Computed values

Formula & Symmetry & System & Functional & Remark & Result & observed \\
\hline
PtSeTe/Mo$_{0.5}$W$_{0.5}$Se$_{2}$ vdW heterojunction & - & - & r2SCAN+rVV10 & - & areal binding energy 15.9 meV/Å²; interlayer distance 3.66 Å; interfacial dipole -0.0759 eV & - \\
orthorhombic SrCa$_{3}$Te$_{4}$ & Cmmm, orthorhombic & (010)-oriented surface, top layer SrCaTe$_{2}$, then Ca$_{2}$Te$_{2}$, from the bulk band edges & hybrid DFT (HSE06) & - & surface electron affinity χ 2.43 eV & - \\
hexagonal Pd$_{6}$Zn$_{2}$P & P-62m, hexagonal & - & DFT (r2SCAN) & - & main component V$_{zz}$ of the EFG tensor at Zn 2.84 ×10²¹ V/m²; η of the EFG at Zn 0.00; magnitude of e²qQ/h at the Zn site 8.38 MHz; max. NQR freq. (Zn) 2.52 MHz; main component V$_{zz}$ of the EFG tensor at P -1.06 ×10²¹ V/m²; η of the EFG at P 0.00 & - \\
tetragonal PTO & - & (100)-oriented surface, top layer PbO, then TiO$_{2}$, from the bulk band edges & DFT (r2SCAN) & - & surface electron affinity χ 2.49 eV & - \\
rhombohedral Mg$_{3}$Sn$_{2}$ & R-3c, rhombohedral & - & DFT (r2SCAN) & - & density of states at the Fermi level 0.16 per eV per atom & - \\
orthorhombic IrCuZn$_{6}$ & Pmm2, orthorhombic & - & DFT (r2SCAN) & - & shortest Cu–Zn bond length 2.59 Å; smallest zinc–zinc separation d$_{min}$ 2.59 Å; shortest Ir–Zn bond length 2.62 Å & - \\
KFeCl3 & C2/m & - & DFT (r2SCAN) & doubtful: the run may have ended in a false, metastable or unconverged electronic or spin state & maximum spin magnetic moment on a single atom 3.400 μB & KFeCl3 (Pnma): ordered moment = 4.1 μB (for Fe, 4.2 K, neutron diffraction) \\
hexagonal Ta$_{4}$ZnGaC$_{2}$ & P-6m2, hexagonal & (11-20)-oriented surface, film thickness 7.7 Å & optB88-vdW & - & vacuum work function 4.06 eV & - \\